compound  symmetry  system  theory  remark  result
MnW3(PO4)6  R3  -  r2SCAN+U  -  VBM offset between the two spin channels 2.12 eV; opposite-spin conduction band edge above the CBM 0.33 eV
PbBPO5  P3121  -  r2SCAN  -  bulk modulus K 102 GPa
monoclinic SrSiO₃(101̄) with a hexagonal CdSe(101̄0) overlayer  -  -  r2SCAN+rVV10 with HSE06 band edges  -  valence band step from the substrate to the film 2.23 eV; conduction band step from the substrate to the film -2.77 eV
TiPoO4  P2/c  -  r2SCANh  -  computed energy gap 3.29 eV
3R-WSe₂  -  Se on the W site (Se_W), at the chemical potential limit most favorable to the defect  r2SCAN+rVV10 with HSE06 band edges  -  E_form (EF at midgap) 2.89 eV
MgZrPt4Ga2  Amm2  -  PET-OMAD-S (machine-learned potential)  -  volume 16.2 A^3/atom
orthorhombic H₃O₅LiS  Pna2₁, no. 33  Eu substitutional on Li (Eu_Li), at the chemical potential limit most favorable to the defect  r2SCAN with HSE06 band edges  further charges may be stable  E_form (EF at midgap) 3.04 eV
YH₂ on a Si(111) substrate  -  -  r2SCAN  -  interfacial energy per unit area (γ_int) -0.07 J m-2
orthorhombic Zr₂ScY  Amm2, no. 38  -  r2SCAN  -  ε1 at 633 nm 3.0; absorptive part ε2 of the complex permittivity for 633 nm light 31
Ba2MgAl3Sn4  P-4m2  -  r2SCAN  -  colour parameter L* 79; CIELAB a* -2; color parameter b* -3; CIE 1976 a,b chroma 3
FeN  Pmmn  -  r2SCAN  -  ΔEf -0.05 eV/atom
monoclinic GaPt₂Mg₂  C2/c, no. 15  -  r2SCAN  -  total magnetic moment per atom 0.00 μB per atom
tetragonal In₂PdBa₄O₈  I4/mmm, no. 139  -  HSE06  -  computed energy gap 0.24 eV
monoclinic BiLaO₂Se  P2₁/m, no. 11  [001] axis strained by +3%, remaining dimensions unchanged  r2SCAN+D3(BJ)  -  mean clamped-ion dielectric constant 6.502; isotropically averaged refractive index n(λ → ∞) 2.550
SnCdS2  C2  on the lattice of SnHgS2  B1WC  -  computed energy gap 1.16 eV
monoclinic V₂SrO₆  C2/m, no. 12  (010)-plane biaxial strain: +1.6%  r2SCAN0  -  computed minimum direct band gap 5.287 eV
orthorhombic Rb2Li14Pb3O14  Immm  Ce at the Pb position, 4i site at (0, 0, 0.23)  r2SCAN with HSE06 band edges  -  ε(+1/0) − Ev 0.79 eV; Ec − ε(+1/0) 2.64 eV
rhombohedral KLaO₂(101̄4) with a tetragonal Si₃Ge(112) [diamond structure (110)] overlayer  -  -  r2SCAN+rVV10 with HSE06 band edges  -  valence band step from the substrate to the film 2.56 eV; conduction band step from the substrate to the film -1.75 eV
ZrOTe  P4/nmm  interstitial Te  DD-RSH-CAM  -  ε(+2/+1) − Ev 1.13 eV; Ec − ε(+2/+1) 0.17 eV; ε(+1/0) − Ev 1.26 eV; Ec − ε(+1/0) 0.04 eV
monoclinic IrMg₁₃  C2/m, no. 12  -  r2SCAN  metallic, and in good metals electrons carry most of the heat  bulk-to-shear modulus ratio 1.56; longitudinal acoustic velocity 5.61 km s⁻¹; transverse speed of sound 3.29 km s⁻¹; average speed of sound 3.65 km s⁻¹; characteristic Debye temperature Θ 394 K; κ_min 0.89 W/(m K)
SrPuIrO6  P-31c  -  r2SCAN  -  volume 15.2 A^3/atom
orthorhombic Ga₈Ag₃Ba₃  Immm, no. 71  -  r2SCAN  -  average atomic basin volume of barium from Bader analysis 25.4 Å³; average atomic basin volume of silver from Bader analysis 23.5 Å³; average atomic basin volume of gallium from Bader analysis 21.8 Å³
triclinic C₆H₈Ag₂N₄O₆S (111̄)  P1̄, no. 2  top layer H (out of HO₂), then CNO, 2 H, 2 O (out of HO₂) and AgH, from the bulk band edges  r2SCAN+rVV10  -  surface electron affinity (EA) 4.54 eV
orthorhombic VO  Pmmn, no. 59  temperature: 600 K  r2SCAN+U  -  50% quantile of the κL-weighted phonon frequency distribution for a 100 nm grain size 164 cm-1; 90% quantile of the κL-weighted phonon frequency distribution for a 100 nm grain size 274 cm-1
1L MoSe₂/IrO₂(110) interface  -  -  r2SCAN+rVV10  -  unrelaxed interfacial cleavage energy 0.513 J m-2; vertical distance between the monolayer and the surface 2.246 Å; WF of the contact 6.140 eV; E_vac(with sheet) − E_vac(without sheet) -0.852 eV
monoclinic MgSrB₂O₅  P2₁/c, no. 14  H interstitial (Hᵢ)  r2SCAN with HSE06 band edges  -  ε(+1/−1) − Ev 3.72 eV; Ec − ε(+1/−1) 2.90 eV
melt-quenched amorphous Ge₂₃Se₁₀Si₅Te₆₂  -  -  r2SCAN  a learned potential made the glass  dielectric constant κ (static) 20.165
wurtzite AlP (101̄0)  -  top layer AlP, then AlP  r2SCAN  -  surface energy γ 0.92 J m-2
monoclinic VCa₂AsO₇  Cm, no. 8  -0.5% [100] uniaxial strain  PBEsol  -  lowest zone-centre optic mode frequency (negative when imaginary) 103.5 cm-1; mean clamped-ion dielectric constant 3.412; isotropically averaged refractive index n(λ → ∞) 1.847
orthorhombic ZnHf₂C (001)  Cmcm, no. 63  8.9 Å thick film  PBEsol  -  WF 4.03 eV
monoclinic YBS₃O₁₂  C2/c, no. 15  -  r2SCAN  -  computed lowest direct bandgap 6.27 eV
In7GaO12  C2/c  -  HSE06  -  computed energy gap 2.66 eV